| compound | symmetry | theory | remark | conventional cell volume [Å³] | number of atoms in the cell |
|---|---|---|---|---|---|
| ordered NbRh2Zn0.5Hg0.5 | Cmmm, no. 65 | PET-MAD-S 1.6 (machine-learned potential) | doubtful: it relaxed to a cell whose proportions differ from the given one's by over 8% | 246.5 | 16 |